DFT results

Q: What does DFT (r2SCAN) give for tetragonal iron distannide in I4/mcm?
A: The vibrational free energy (50 K) is 24 meV/atom, the vibrational free energy (100 K) is 19 meV/atom, the vibrational free energy (200 K) is -3 meV/atom, the vibrational free energy (298 K) is -38 meV/atom, the vibrational free energy (600 K) is -186 meV/atom and the vibrational free energy (1000 K) is -443 meV/atom.

Task: estimate the r2SCAN+U result for tetragonal cobalt iron aluminum oxide (CoFeAlO<sub>4</sub>) in P4<sub>1</sub>22.
Answer: vibrational free energy (50 K) 74 meV/atom, vibrational free energy (100 K) 74 meV/atom, vibrational free energy (200 K) 68 meV/atom, vibrational free energy (298 K) 55 meV/atom, vibrational free energy (600 K) -17 meV/atom and vibrational free energy (1000 K) -168 meV/atom

Q: What does DFT (r2SCAN) give for orthorhombic hafnium oxide in Pbca?
A: The vibrational free energy (50 K) is 68 meV/atom, the vibrational free energy (100 K) is 67 meV/atom, the vibrational free energy (200 K) is 58 meV/atom, the vibrational free energy (298 K) is 43 meV/atom, the vibrational free energy (600 K) is -41 meV/atom and the vibrational free energy (1000 K) is -208 meV/atom.

Task: estimate the DFT (r2SCAN) result for Tb2OSeF2 in P63/m.
Answer: vibrational free energy (50 K) 44 meV/atom, vibrational free energy (100 K) 42 meV/atom, vibrational free energy (200 K) 27 meV/atom, vibrational free energy (298 K) 4 meV/atom, vibrational free energy (600 K) -109 meV/atom and vibrational free energy (1000 K) -316 meV/atom

Q: What does r2SCAN+rVV10 give for Y2GeTe4 in C2/m?
A: The vibrational free energy (50 K) is 18 meV/atom, the vibrational free energy (100 K) is 10 meV/atom, the vibrational free energy (200 K) is -19 meV/atom, the vibrational free energy (298 K) is -60 meV/atom, the vibrational free energy (600 K) is -231 meV/atom and the vibrational free energy (1000 K) is -518 meV/atom.

Q: What does DFT (r2SCAN) give for monoclinic OsPS in P2<sub>1</sub>/c?
A: The vibrational free energy (50 K) is 57 meV/atom, the vibrational free energy (100 K) is 56 meV/atom, the vibrational free energy (200 K) is 47 meV/atom, the vibrational free energy (298 K) is 30 meV/atom, the vibrational free energy (600 K) is -59 meV/atom and the vibrational free energy (1000 K) is -235 meV/atom.

Task: estimate the r2SCAN+rVV10 result for monoclinic C<sub>4</sub>H<sub>5</sub>FO<sub>2</sub> in P2<sub>1</sub>/c.
Answer: vibrational free energy (50 K) 201 meV/atom, vibrational free energy (100 K) 199 meV/atom, vibrational free energy (200 K) 192 meV/atom, vibrational free energy (298 K) 180 meV/atom, vibrational free energy (600 K) 125 meV/atom and vibrational free energy (1000 K) 13 meV/atom

Q: What does r2SCAN+rVV10 give for monoclinic Ca<sub>4</sub>Te<sub>2</sub>SeS in P2/m?
A: The vibrational free energy (50 K) is 27 meV/atom, the vibrational free energy (100 K) is 23 meV/atom, the vibrational free energy (200 K) is 3 meV/atom, the vibrational free energy (298 K) is -29 meV/atom, the vibrational free energy (600 K) is -170 meV/atom and the vibrational free energy (1000 K) is -417 meV/atom.

Q: What does DFT (r2SCAN) give for BiMg2ScO6 in R3?
A: The vibrational free energy (50 K) is 68 meV/atom, the vibrational free energy (100 K) is 67 meV/atom, the vibrational free energy (200 K) is 60 meV/atom, the vibrational free energy (298 K) is 46 meV/atom, the vibrational free energy (600 K) is -32 meV/atom and the vibrational free energy (1000 K) is -192 meV/atom.

Q: What does DFT (r2SCAN) give for orthorhombic NdLiGeO<sub>4</sub> in Pbcn?
A: The vibrational free energy (50 K) is 69 meV/atom, the vibrational free energy (100 K) is 68 meV/atom, the vibrational free energy (200 K) is 60 meV/atom, the vibrational free energy (298 K) is 44 meV/atom, the vibrational free energy (600 K) is -39 meV/atom and the vibrational free energy (1000 K) is -204 meV/atom.

Q: What does DFT (r2SCAN) give for tetragonal barium strontium fluoride (Ba<sub>3</sub>SrF<sub>8</sub>) in I4/mmm?
A: The vibrational free energy (50 K) is 35 meV/atom, the vibrational free energy (100 K) is 32 meV/atom, the vibrational free energy (200 K) is 15 meV/atom, the vibrational free energy (298 K) is -12 meV/atom, the vibrational free energy (600 K) is -137 meV/atom and the vibrational free energy (1000 K) is -362 meV/atom.

Task: estimate the r2SCAN+U result for NiPO4 in Pnma.
Answer: vibrational free energy (50 K) 87 meV/atom, vibrational free energy (100 K) 86 meV/atom, vibrational free energy (200 K) 80 meV/atom, vibrational free energy (298 K) 67 meV/atom, vibrational free energy (600 K) -4 meV/atom and vibrational free energy (1000 K) -150 meV/atom